First-principles data

We ran r2SCAN meta-GGA on Sc₃Hf₄NbN₈ [#166] and found that its DOS at E_F is 0.25 per eV per atom. When TiRh₄Al₅ [#123] is calculated with r2SCAN meta-GGA, the DOS at E_F is 0.25 per eV per atom. We ran r2SCAN meta-GGA on Rh₁₀GeAs₄ [#166] and found that its DOS at E_F is 0.40 per eV per atom. When CaLaPd₁₀ [#47] is calculated with r2SCAN meta-GGA, the DOS at E_F is 0.97 per eV per atom. When Hf2Pd4ZnAl [P-3m1] is calculated with r2SCAN meta-GGA, the DOS at E_F is 0.58 per eV per atom. When Sr₂Pd₆BiSb [#12] is calculated with r2SCAN meta-GGA, the DOS at E_F is 0.41 per eV per atom. When BaIr₂GeP [#107] is calculated with r2SCAN meta-GGA, the DOS at E_F is 0.36 per eV per atom. We ran r2SCAN meta-GGA on YPt₂Zn [#166] and found that its DOS at E_F is 0.34 per eV per atom.